According to r²SCAN, Li5Cd4Al2VS12 in P2 has a total spin moment per formula unit of 0.00 μB.
According to r²SCAN, tetragonal Mn$_6$SiGeC$_2$ in I$\bar{4}$2m, No. 121 (remark: another spin order may be lower) has a total spin moment per formula unit of 14.69 μB.